DFT results

## AuCl3 (P21/c)
r²SCANh results
computed Eg (direct): 2.38 eV

## Sr7Sn3O2 (Cmmm)
r2SCAN results
mean atomic volume: 28.4 Å3/atom

## orthorhombic Al1 Zn3 (Imm2)
PBEsol results
frequency of the lowest Γ-point optical mode (negative values denote imaginary frequencies): 61.09 cm-1

## tetragonal barium hydride bromide (BaHBr) (P4/nmm)
r²SCAN+rVV10 results
incompressibility: 35 GPa

## triclinic F8 Ir1 Li2 Sr1 (P-1)
r2SCAN results
mean atomic volume: 13.6 Å3/atom

## DyCuPb (P63mc), electrons
HSE06 results
(PF/τ)_max (300 K): 1.5 ×10¹⁰ W/(m K² s)
(PF/τ)_max (600 K): 6.0 ×10¹⁰ W/(m K² s)
(PF/τ)_max (900 K): 12 ×10¹⁰ W/(m K² s)

## HgPuO2(TeO3)2 (C2/m)
r²SCAN+rVV10 results
electron effective mass along the b axis: 2.7 m0

## monoclinic Cr1 P2 Rb1 S4 Se3 (C2)
r²SCAN+rVV10 results
ΔE to next VB (same spin): 0.07 eV

## SrFeSbO5 (C2/c)
HSE06 results
maximum absolute local magnetic moment on Fe (atomic-sphere integration): 3.83 μ_B
maximum absolute local magnetic moment on O (atomic-sphere integration): 0.14 μ_B

## tetragonal Al1 Hf4 Pd1 (I422)
r2SCAN results
hafnium 5d density of states at the Fermi energy per eV per hafnium atom: 1.16
palladium 4d density of states at the Fermi energy per eV per palladium atom: 0.25
aluminum 3p density of states at the Fermi energy per eV per aluminum atom: 0.33

## Sr3AsBr3 (Pm-3m)
PBEsol results
mean atomic volume: 33.8 Å3/atom

## monoclinic Cl1 Nb1 O8 Pb2 Se2(1 0 -2) surface (P21), terminated by O (out of OSe), with Se (out of OSe) and O beneath, from the bulk band edges
HSE06 results
surface ionisation energy: 7.47 eV